DFT results

Within r2SCAN+rVV10, Cs2PbS2 [P21/c] is found to have a unit-cell volume of 751.4 Å³, a number of atoms in the cell of 20 and a volume per atom of 37.57 Å³.
MgLiN [P42/mmc] was studied in vdW-DF3-opt1, where its conventional cell volume (6 atoms) equals 68.74 Å³.
Y2PtC [#166] was studied in r²SCAN, where its unit cell volume (hexagonal axes, Z = 3) equals 235.8 Å³ and its volume per atom equals 19.65 Å³.
Pt3Al [#167] was studied in r²SCAN, where its unit cell volume (hexagonal axes, 24 atoms) equals 353.3 Å³.
Cd2ZnTe3 [#36] was studied in bond-order (force field), where its conventional cell volume equals 760.5 Å³ and its number of formula units Z equals 4.
Within PET-OMAD-S (machine-learned potential), GeSi4 [C2] is found to have a unit-cell volume of 409.7 Å³, a number of atoms in the cell of 20 and a volume per atom of 20.48 Å³.
Within r²SCAN, Be2Zn3Te5 [#160] is found to have a unit cell volume (hexagonal axes) of 786.7 Å³ and a number of formula units Z of 3.
Within r²SCAN, dolomite-type MgSn(BO3)2 is found to have a unit cell volume (hexagonal axes) of 287.7 Å³, a number of formula units Z of 3 and a volume per atom of 9.590 Å³.
HfCoNiSi2 [Cccm] was studied in r²SCAN, where its unit cell volume (Z = 4) equals 263.1 Å³.
TaMnIr2 [#123] was studied in r²SCAN, where its unit cell volume equals 59.96 Å³ and its number of formula units Z equals 1.
Within r²SCAN, CdGa4ON4 [#186] is found to have a volume of the conventional unit cell of 242.8 Å³, a number of formula units Z of 2 and a volume per atom of 12.14 Å³.
In [#229] was studied in GGA-PBE, where its volume of the conventional unit cell equals 54.94 Å³ and its number of atoms in the cell equals 2.
Within WC, In3Ga2AlP6 [#21] is found to have a conventional cell volume (24 atoms) of 553.5 Å³.
HfAu2 [I4/mmm] was studied in r²SCAN, where its cell volume V equals 110.1 Å³ and its number of formula units Z equals 2.
Within GGA-PBE, PbCl2-type BaCl2 is found to have a unit-cell volume of 364.2 Å³ and a number of atoms in the cell of 12.
Within r2SCAN+D3(BJ), CSe2 [#62] is found to have a unit-cell volume of 350.6 Å³ and a number of formula units Z of 4.